Simulation summary

| Crystal | Space group | Case | Functional | Result |
|---|---|---|---|---|
| orthorhombic HgAg2SiSe2S2(0 1 0) | Pmn21, no. 31 | - | r2SCAN | surface energy per unit area 0.20 J/m^2 |
| TiV5Sb2 | P-4m2 | - | r2SCAN | G-modulus 70.6 GPa; Young's modulus of elasticity 187 GPa; Poisson's ratio 0.32; crystallographic density Dx 7.45 g/cm^3; bulk modulus (K) 175 GPa; AU 0.69 |
| orthorhombic Ba2GeN | Pnma, no. 62 | - | r²SCAN+rVV10 | 2p orbital population per N atom (occupied states) 4.4; occupied N 2p band center relative to the Fermi level -2.51 eV |
| orthorhombic lanthanum sulfide bromide (LaSBr) | Pnma, no. 62 | - | r²SCAN+rVV10 | volume per atom 26.2 Å³ per atom |
| orthorhombic trivanadium heptoxide (V3O7) | Pmmn, no. 59 | - | r²SCAN+U+rVV10 shifted to the HSE06 gap | refractive index for 589 nm light polarised parallel to the a-axis 2.71; nb(589 nm) 2.23; RI at 589 nm (along c) 2.43 |
| orthorhombic C5H9N2O8Tm | C2221, no. 20 | - | r²SCAN+rVV10 | stiffness matrix element C11 77.8 GPa; stiffness matrix element C12 37.4 GPa; stiffness matrix element C13 33.0 GPa; stiffness matrix element C22 97.7 GPa; stiffness matrix element C23 51.5 GPa; stiffness matrix element C33 51.4 GPa |
| monoclinic Mg(NO3)2·2H2O | P21/c, no. 14 | electrons | r²SCAN+SOC | thermopower S with 1e+18 carriers/cm³ at 600 K -767 μV K⁻¹; thermopower S with 1e+19 carriers/cm³ at 600 K -569 μV K⁻¹; thermopower S with 1e+20 carriers/cm³ at 600 K -371 μV K⁻¹; thermopower S with 1e+21 carriers/cm³ at 600 K -177 μV K⁻¹ |
| orthorhombic Ga4RuLa | Cmcm, no. 63 | - | r2SCAN | D(EF) 0.44 per eV per atom |
| RbLuSe2 | R-3m | - | r²SCAN+rVV10 | conduction-band effective mass 0.48 m₀ |
| AgBiSnS4 | Imma | Ga substituting for Sn, 1 in 4 | LDA | calculated highest occupied to lowest unoccupied eigenvalue gap 0.000 eV |
| Mg2Al | P-62m | - | r2SCAN | G-modulus 23.9 GPa; Young's modulus of elasticity 62.1 GPa; Poisson's ratio 0.30; crystallographic density Dx 2.06 g/cm^3; bulk modulus (K) 50.4 GPa; AU 0.22 |
| monoclinic PuLiO2 | P21/c, no. 14 | - | r²SCAN+U | Li-site Vzz 0.41 ×10²¹ V/m²; asymmetry parameter η of the Li EFG tensor 0.58; absolute value of the nuclear quadrupole coupling constant of lithium 0.401 MHz; highest Li NQR frequency 0.211 MHz |